Calculated properties

crystal & symmetry & system & method & electric field gradient V$_{zz}$ at the Al site [10²¹ V/m²] & aluminum quadrupole asymmetry parameter & ²⁷Al quadrupolar coupling constant [MHz] & highest ²⁷Al NQR frequency [MHz] \\
\hline
triclinic Al$_{3}$Sm$_{5}$BaSi$_{9}$ON$_{20}$ & P1, no. 1 & element: Al & r²SCAN & 4.14 & 0.42 & 14.67 & 4.26 \\